Calculated properties

Within DFT-r2SCAN, KLiTe (P4/nmm) is found to have a cell volume V of 180.3 Å³ and a number of atoms in the cell of 6. Within DFT-r2SCAN, LaAgAu2In4 (P4/mmm) is found to have a cell volume V (8 atoms) of 191.2 Å³. Cu$_{2}$Zn$_{2}$O$_{3}$ (I4$_{1}$/amd) was studied in DFT-r2SCAN, where its cell volume V equals 351.7 Å³, its number of formula units Z equals 4 and its volume per atom equals 12.56 Å³. Within DFT-HSE06, Ru$_{3}$Sb$_{2}$ (P-3m1) is found to have a cell volume V (5 atoms) of 86.95 Å³ and a volume per atom of 17.39 Å³. Within DFT-HSE06, ordered Mg$_{0.5}$Cd$_{0.5}$Te (I-42d) is found to have a cell volume V of 552.4 Å³, a number of atoms in the cell of 16 and a volume per atom of 34.52 Å³. HfTi$_{2}$C$_{3}$ (P-3m1) was studied in optB88-vdW, where its cell volume V (12 atoms) equals 158.1 Å³. GaAlPSe (R-3m) was studied in optB86b-vdW, where its cell volume V (hexagonal axes, 24 atoms) equals 546.5 Å³. Pt$_{7}$Cu (Fm-3m) was studied in EAM (force field), where its cell volume V (32 atoms) equals 463.3 Å³. La$_{2}$PdCuAl$_{4}$ (Amm2) was studied in DFT-HSE06, where its cell volume V (16 atoms) equals 336.6 Å³. Within rVV10, α-MoO3 (Pnma) is found to have a cell volume V (16 atoms) of 206.7 Å³. TiMo$_{2}$Pt (P4$_{2}$/mmc) was studied in DFT-PBEsol, where its cell volume V (8 atoms) equals 122.2 Å³ and its volume per atom equals 15.27 Å³. Ir$_{2}$GaSb (P-6m2) was studied in DFT-PBE, where its cell volume V equals 73.17 Å³ and its number of atoms in the cell equals 4. LaMg$_{2}$ScO$_{5}$ (Cmcm) was studied in DFT-r2SCAN, where its cell volume V (Z = 4) equals 422.6 Å³. Ti$_{2}$MoMn (Fm-3m) was studied in DFT-r2SCAN, where its cell volume V equals 247.7 Å³, its number of formula units Z equals 4 and its volume per atom equals 15.48 Å³. LiFeF$_{3}$ (Cmc2$_{1}$) was studied in DFT (LDA), where its cell volume V equals 195.0 Å³, its number of atoms in the cell equals 20 and its volume per atom equals 9.751 Å³. Within DFT-r2SCAN, ZrTa$_{5}$C$_{6}$ (P-3m1) is found to have a cell volume V (12 atoms) of 137.1 Å³. Mg$_{2}$ScWO$_{6}$ (R3) was studied in DFT-r2SCAN, where its cell volume V (hexagonal axes) equals 326.3 Å³ and its number of formula units Z equals 3. La6Cu16InAl6 (Fm-3m) was studied in DFT-r2SCAN, where its cell volume V equals 2069 Å³ and its number of formula units Z equals 4. Within GFN1-xTB (tight binding), Mo3ReS8 (P-6m2) (remark: doubtful: it relaxed to a cell whose proportions differ from the given one's by over 8%) is found to have a cell volume V (12 atoms) of 213.0 Å³. Within r2SCAN+SOC, YAuSSe (Cmm2) is found to have a cell volume V of 364.3 Å³ and a number of atoms in the cell of 16. Zr$_{4}$CoN$_{2}$ (Cmcm) was studied in DFT-r2SCAN, where its cell volume V (28 atoms) equals 420.6 Å³. Within PBE+D3(BJ), BiSbSeTe2 (R3m) is found to have a cell volume V (hexagonal axes, 15 atoms) of 457.4 Å³ and a volume per atom of 30.49 Å³. CsAuCl3 (Pm-3m) was studied in r2SCAN+rVV10, where its cell volume V equals 133.1 Å³, its number of atoms in the cell equals 5 and its volume per atom equals 26.61 Å³. LiPd$_{7}$ (Fm-3m) was studied in DFT-PBEsol, where its cell volume V equals 454.9 Å³ and its number of formula units Z equals 4.